Calculated properties

La3IrSb [Pnma, #62] | r2SCAN+rVV10 | energy above the convex hull: 32 meV atom⁻¹ | cohesive energy (E_coh): 5.61 eV/atom | DOS at E_F: 0.54 per eV per atom | bare electronic specific heat coefficient γ: 6.40 mJ/(mol K²) | calculated density: 7.83 g/cm^3 | ΔE_f with SOC: -0.987 eV/atom
Pd3Zn [Pmmn, #59] | r2SCAN meta-GGA | energy above the convex hull: 31 meV atom⁻¹ | cohesive energy (E_coh): 3.77 eV/atom | DOS at E_F: 0.71 per eV per atom | bare electronic specific heat coefficient γ: 6.64 mJ/(mol K²) | calculated density: 10.96 g/cm^3
Pd4InSn12 [Im-3, #204] | r2SCAN meta-GGA | energy above the convex hull: 98 meV atom⁻¹ | cohesive energy (E_coh): 3.57 eV/atom | DOS at E_F: 0.38 per eV per atom | bare electronic specific heat coefficient γ: 15.1 mJ/(mol K²) | calculated density: 7.64 g/cm^3 | ΔE_f with SOC: -0.156 eV/atom
Ca2MgZn [P4/mmm] | r2SCAN meta-GGA | energy above the convex hull: 62 meV atom⁻¹ | cohesive energy (E_coh): 1.95 eV/atom | DOS at E_F: 0.69 per eV per atom | bare electronic specific heat coefficient γ: 6.52 mJ/(mol K²) | calculated density: 2.54 g/cm^3
Fe6AlGe [P-6m2, #187] | r2SCAN meta-GGA | energy above the convex hull: 49 meV atom⁻¹ | cohesive energy (E_coh): 4.52 eV/atom | DOS at E_F: 0.51 per eV per atom | bare electronic specific heat coefficient γ: 9.60 mJ/(mol K²) | calculated density: 7.39 g/cm^3
NaRa3PdO6 [R-3c, #167] | r2SCAN meta-GGA | energy above the convex hull: 0.0 meV atom⁻¹ | cohesive energy (E_coh): 4.35 eV/atom | DOS at E_F: 0.54 per eV per atom | bare electronic specific heat coefficient γ: 14.1 mJ/(mol K²) | calculated density: 8.02 g/cm^3 | ΔE_f with SOC: -1.940 eV/atom
CoPd6Cu3 [P21/m, #11] | r2SCAN meta-GGA | energy above the convex hull: 32 meV atom⁻¹ | cohesive energy (E_coh): 4.15 eV/atom | DOS at E_F: 0.46 per eV per atom | bare electronic specific heat coefficient γ: 10.8 mJ/(mol K²) | calculated density: 10.76 g/cm^3
LaNiGe2 [Cmmm, #65] | r2SCAN meta-GGA | energy above the convex hull: 63 meV atom⁻¹ | cohesive energy (E_coh): 4.83 eV/atom | DOS at E_F: 0.46 per eV per atom | bare electronic specific heat coefficient γ: 4.36 mJ/(mol K²) | calculated density: 7.32 g/cm^3
Sc4CS3 [Cmmm, #65] | r2SCAN meta-GGA | energy above the convex hull: 9 meV atom⁻¹ | cohesive energy (E_coh): 5.93 eV/atom | DOS at E_F: 0.31 per eV per atom | bare electronic specific heat coefficient γ: 5.92 mJ/(mol K²) | calculated density: 3.62 g/cm^3
MgIrO4 [Pnc2] | r2SCAN meta-GGA | energy above the convex hull: 53 meV atom⁻¹ | cohesive energy (E_coh): 4.82 eV/atom | DOS at E_F: 0.10 per eV per atom | bare electronic specific heat coefficient γ: 1.50 mJ/(mol K²) | calculated density: 7.28 g/cm^3 | ΔE_f with SOC: -1.472 eV/atom
CaLa2Ag6 [P6/mmm, #191] | r2SCAN meta-GGA | energy above the convex hull: 23 meV atom⁻¹ | cohesive energy (E_coh): 3.29 eV/atom | DOS at E_F: 0.76 per eV per atom | bare electronic specific heat coefficient γ: 16.20 mJ/(mol K²) | calculated density: 7.30 g/cm^3
MgMn3Fe3P4 [P-6m2, #187] | r2SCAN meta-GGA | energy above the convex hull: 65 meV atom⁻¹ | cohesive energy (E_coh): 4.05 eV/atom | DOS at E_F: 0.29 per eV per atom | bare electronic specific heat coefficient γ: 7.5 mJ/(mol K²) | calculated density: 5.94 g/cm^3
Hf2VB6 [P6/mmm] | r2SCAN meta-GGA | energy above the convex hull: 57 meV atom⁻¹ | cohesive energy (E_coh): 6.97 eV/atom | DOS at E_F: 0.21 per eV per atom | bare electronic specific heat coefficient γ: 4.59 mJ/(mol K²) | calculated density: 9.36 g/cm^3 | ΔE_f with SOC: -0.914 eV/atom
PrNi5Sn [P63/mmc, #194] | r2SCAN meta-GGA | energy above the convex hull: 16 meV atom⁻¹ | DOS at E_F: 0.67 per eV per atom | bare electronic specific heat coefficient γ: 11.13 mJ/(mol K²) | calculated density: 8.98 g/cm^3 | total mag. moment w/o 4f contribution: 0.00 μB per formula unit | ΔE_f with SOC: -0.274 eV/atom
Y2MgCo2 [Cmmm] | r2SCAN meta-GGA | energy above the convex hull: 4 meV atom⁻¹ | cohesive energy (E_coh): 4.00 eV/atom | DOS at E_F: 0.65 per eV per atom | bare electronic specific heat coefficient γ: 7.60 mJ/(mol K²) | calculated density: 4.89 g/cm^3
Nb4V2C3S3 [C2/c, #15] | r2SCAN meta-GGA | energy above the convex hull: 89 meV atom⁻¹ | cohesive energy (E_coh): 6.47 eV/atom | DOS at E_F: 0.39 per eV per atom | bare electronic specific heat coefficient γ: 11.2 mJ/(mol K²) | calculated density: 6.39 g/cm^3